crystal & symmetry & theory & calculated band gap [eV] \\
\hline
Cd$_{6}$S$_{2}$SeTe$_{3}$ & #12 & HSE06 & 0.00 \\
KMoO$_{2}$(PO$_{4}$) & #70 & HSE06 & 4.42 \\